Simulation summary

When ScPd9Al2 (P4/mmm) is calculated with r2SCAN, the occupation n_3d per Sc atom is 1.7, the occupied Sc 3d band center relative to the Fermi level is -2.49 eV, the occupation n_4d per Pd atom is 9.3, the occupied Pd 4d band center relative to the Fermi level is -2.79 eV, the occupation n_3p per Al atom is 1.9 and the occupied Al 3p band center relative to the Fermi level is -3.90 eV.

When Ti6Co7 (R-3m) is calculated with r2SCAN, the occupation n_3d per Ti atom is 3.0, the occupied Ti 3d band center relative to the Fermi level is -1.81 eV, the occupation n_3d per Co atom is 7.8 and the occupied Co 3d band center relative to the Fermi level is -2.68 eV.

We ran r2SCAN on HfNi4Zn8 (I4/mmm) and found that its occupation n_5d per Hf atom is 3.6, its occupied Hf 5d band center relative to the Fermi level is -2.35 eV, its occupation n_3d per Ni atom is 9.0, its occupied Ni 3d band center relative to the Fermi level is -1.87 eV, its occupation n_3d per Zn atom is 10 and its occupied Zn 3d band center relative to the Fermi level is -7.46 eV.

When Sc2Pt4GaAl (P4/mmm) is calculated with r2SCAN, the occupation n_4p per Ga atom is 2.4, the occupied Ga 4p band center relative to the Fermi level is -4.07 eV, the occupation n_3p per Al atom is 2.4 and the occupied Al 3p band center relative to the Fermi level is -4.18 eV.

When LaCeH4 (P4/mmm) is calculated with r2SCAN, the occupation n_5d per La atom is 2.0, the occupied La 5d band center relative to the Fermi level is -2.76 eV, the occupation n_4f per La atom is 0.1, the occupied La 4f band center relative to the Fermi level is -2.83 eV, the occupation n_5d per Ce atom is 2.0 and the occupied Ce 5d band center relative to the Fermi level is -2.83 eV.

We ran r2SCAN+rVV10 on La3BiTe2 (Immm) and found that its occupation n_5d per La atom is 2.1, its occupation n_4f per La atom is 0.2, its occupied La 4f band center relative to the Fermi level is -1.94 eV, its occupation n_6s per Bi atom is 1.5, its occupied Bi 6s band center relative to the Fermi level is -10.99 eV and its occupation n_6p per Bi atom is 3.7.

When Pt6AuGa (P4/mmm) is calculated with r2SCAN, the occupation n_5d per Pt atom is 9.0, the occupied Pt 5d band center relative to the Fermi level is -3.29 eV, the occupation n_5d per Au atom is 9.6, the occupied Au 5d band center relative to the Fermi level is -4.46 eV, the occupation n_4s per Ga atom is 1.2 and the occupied Ga 4s band center relative to the Fermi level is -7.78 eV.

We ran r2SCAN on La2Ni9Ga (Cmmm) and found that its occupation n_5d per La atom is 2.5, its occupied La 5d band center relative to the Fermi level is -2.84 eV, its occupation n_4f per La atom is 0.3, its occupied La 4f band center relative to the Fermi level is -1.82 eV, its occupation n_3d per Ni atom is 8.8 and its occupied Ni 3d band center relative to the Fermi level is -1.80 eV.

We ran r2SCAN on Zr4MoAl3 (P4/mmm) and found that its occupation n_4d per Zr atom is 3.2, its occupied Zr 4d band center relative to the Fermi level is -1.89 eV, its occupation n_4d per Mo atom is 5.4, its occupied Mo 4d band center relative to the Fermi level is -1.51 eV, its occupation n_3p per Al atom is 2.2 and its occupied Al 3p band center relative to the Fermi level is -2.65 eV.

We ran r2SCAN+U on V3O2F6 (P-1) and found that its occupation n_3d per V atom is 2.9, its V 3d-band center vs. VBM (occupied states) is -3.04 eV, its occupation n_2p per O atom is 4.9, its O 2p-band center vs. VBM (occupied states) is -4.18 eV, its occupation n_2p per F atom is 5.6 and its F 2p-band center vs. VBM (occupied states) is -5.24 eV.

When Sr2PdPt2 (C2/c) is calculated with r2SCAN, the occupation n_4d per Pd atom is 9.5, the occupied Pd 4d band center relative to the Fermi level is -2.44 eV, the occupation n_5d per Pt atom is 9.4 and the occupied Pt 5d band center relative to the Fermi level is -2.72 eV.

When C4H12BN (P-1) is calculated with r2SCAN+rVV10, the occupation n_2p per C atom is 3.1, the C 2p-band center vs. VBM (occupied states) is -3.71 eV, the occupation n_1s per H atom is 0.7, the H 1s-band center vs. VBM (occupied states) is -3.87 eV, the occupation n_2p per B atom is 2.3 and the B 2p-band center vs. VBM (occupied states) is -1.59 eV.

We ran r2SCAN+rVV10 on C7H8BBrO3 (P-1) and found that its occupation n_2p per O atom is 4.7, its O 2p-band center vs. VBM (occupied states) is -4.74 eV, its occupation n_4p per Br atom is 5.0 and its Br 4p-band center vs. VBM (occupied states) is -2.50 eV.

When Ca2MgUS6 (P21/c) is calculated with r2SCAN, the occupation n_6d per U atom is 3.0, the occupation n_5f per U atom is 2.8, the U 5f-band center vs. VBM (occupied states) is -1.09 eV, the occupation n_3p per S atom is 4.8 and the S 3p-band center vs. VBM (occupied states) is -1.64 eV.

We ran r2SCAN+rVV10 on C5H5NS (P21/c) and found that its occupation n_2p per C atom is 2.7, its C 2p-band center vs. VBM (occupied states) is -5.55 eV, its occupation n_1s per H atom is 0.6, its H 1s-band center vs. VBM (occupied states) is -6.90 eV, its occupation n_2p per N atom is 3.2 and its N 2p-band center vs. VBM (occupied states) is -6.87 eV.

We ran r2SCAN+U on Li5Mn3O8 (P1) and found that its occupation n_3d per Mn atom is 4.8, its Mn 3d-band center vs. VBM (occupied states) is -4.68 eV, its occupation n_2p per O atom is 5.1 and its O 2p-band center vs. VBM (occupied states) is -3.80 eV.